DFT results

hexagonal WSi2P2(10-11) surface (space group P6_3/mmc) / r2SCAN / work function Φ: 4.8 eV
tetragonal Ni4Fe5(109) surface (space group I4/mmm) / r2SCAN / work function Φ: 4.9 eV
tetragonal Ga2MgSc2(110) surface (space group P4/mbm), Sc-terminated, with Ga beneath / r2SCAN / work function Φ: 3.2 eV
tetragonal Co5Hf4Y(110) surface (space group P4/mmm), thickness t = 8.9 Å / r2SCAN / work function Φ: 4.0 eV
orthorhombic ThNaSb2(110) surface (space group Pbcm) / r2SCAN+rVV10 / work function Φ: 3.8 eV
rhombohedral Au6NaCs8(11-23) surface (space group R-3) / r2SCAN / work function Φ: 1.5 eV
tetragonal Zr4HfN5(001) surface (space group I4/m) / r2SCAN / work function Φ: 2.1 eV
orthorhombic Ru3VSi2(021) surface (space group Cmcm) / r2SCAN / work function Φ: 4.4 eV
cubic TlSr(110) surface (space group Pm-3m), thickness t = 14.2 Å / PBEsol / work function Φ: 3.2 eV
hexagonal AgGdSi(0001) surface (space group P-62m), Ag3Si2-terminated, with Gd3Si beneath / r2SCAN / work function Φ: 4.8 eV
cubic PdPtMgGe(110) surface (space group F-43m), thickness t = 4.4 Å / PBEsol / work function Φ: 4.1 eV
tetragonal Al3Ni4Mn2(112) surface (space group I4/mmm) / r2SCAN / work function Φ: 4.4 eV
tetragonal Sc5SiSe4(100) surface (space group I4/m), terminated by half a plane of ScSe, with Se beneath / r2SCAN / work function Φ: 3.0 eV
tetragonal Pt2MnTi(100) surface (space group I4/mmm) / r2SCAN / work function Φ: 4.4 eV
cubic Cu2Ti3O(100) surface (space group P4_132) / r2SCAN / work function Φ: 3.8 eV
W2Rh3Zn (space group P4/mmm), (001) surface, ending in Zn over Rh / r2SCAN / work function Φ: 3.7 eV